Task: estimate the LDA result for FrRuCl4F2 (P-1, triclinic) (remark: not the ground state).
Answer: net moment 0.37 μB per atom

Q: What does r²SCAN give for SrZnAsO (P-3m1)?
A: The band gap's slope at 300 K (by vibrations at a fixed lattice) is -0.13 meV/K, the band gap's zero point shift (by vibrations at a fixed lattice) is -86 meV and the band gap's shift at 300 K (by vibrations at a fixed lattice) is -104 meV.

Q: What does r²SCAN+rVV10 with HSE06 band edges give for a substitutional As impurity at the S site in AgScP2S6 (P-31c, trigonal)?
A: The transition level above valence band (+1/0) is 0.60 eV, the transition level below conduction band (+1/0) is 2.36 eV, the transition level above valence band (0/-1) is 1.40 eV and the transition level below conduction band (0/-1) is 1.56 eV.

Q: What does r²SCAN give for SrPdSi3 (001) (I4mm, tetragonal) (top layer Sr, then Si)?
A: The work function is 2.18 eV.